Computed values

Q: What does HISS give for trigonal silver dicyanamide (space group No. 152)?
A: The computed band gap is 5.08 eV.

Task: estimate the r²SCAN+rVV10 result for K2NaPuCl6 (space group No. 14).
Answer: computed band gap 1.17 eV

Task: estimate the HSE06 hybrid DFT result for InSn2Se4 (space group No. 122).
Answer: computed band gap 0.00 eV

Q: What does r²SCAN+rVV10 give for VO(S2O7)(SO4) (space group No. 2)?
A: The computed band gap is 0.23 eV.